Compound, Symmetry, Functional, Result
rhombohedral CoFe₂Y, R3̄m, r²SCAN, unit cell volume (hexagonal axes) 557.3 Å³; number of atoms in the cell 36
Ba4Fe, Pm-3m, GGA-PBEsol, volume of the conventional unit cell (Z = 1) 234.2 Å³
orthorhombic F₄MnV, Cmmm, GGA-PBE, cell volume (Z = 2) 157.2 Å³; volume per atom 13.10 Å³
monoclinic CSi₇, Pm, GGA-PBE, unit cell volume (Z = 1) 140.3 Å³; volume per atom 17.54 Å³
rhombohedral Hg₄NaSbTe₃, R3, r²SCAN+rVV10, "cell volume (hexagonal axes, Z = 3) 860.8 Å³"
triclinic Al₆CoGa₂, P1̄, r²SCAN, conventional cell volume (18 atoms) 290.2 Å³
triclinic As₈AuO₃₂Sr₃Zr₄, P1, GGA-PBEsol, cell volume V 720.5 Å³; number of formula units Z 1
tetragonal Li₁₂MgO₁₇Ta₄, I4/m, r²SCAN+rVV10, unit cell volume 607.9 Å³; number of atoms in the cell 68; volume per atom 8.940 Å³
L21 Co₂GaTi, -, r²SCAN, unit cell volume 196.6 Å³; number of formula units Z 4; volume per atom 12.29 Å³
tetragonal CCr₂Ga₂Y, P4/mmm, LDA, volume of the conventional unit cell (6 atoms) 82.21 Å³
trigonal AsBiK₂S₆Sn, P3, r²SCAN, unit cell volume (Z = 1) 298.3 Å³
Cs3RbKNaAs2, P3m1, HSE, volume of the unit cell (8 atoms) 335.1 Å³
tetragonal AgAlCd₂Te₄, I4̄2m, PET-MAD-S 1.6+D3(BJ) (machine-learned potential), volume of the unit cell 516.1 Å³; number of atoms in the cell 16
orthorhombic GeSSeZn, Amm2, LDA, unit cell volume 151.7 Å³; number of atoms in the cell 8
tetragonal Ba(OH)Cl·2H₂O, P4/nmm, GGA-PBE, unit cell volume 263.0 Å³; number of atoms in the cell 20
orthorhombic B₄GaHf, Immm, GGA-PBEsol, volume of the unit cell 116.5 Å³; number of formula units Z 2; volume per atom 9.711 Å³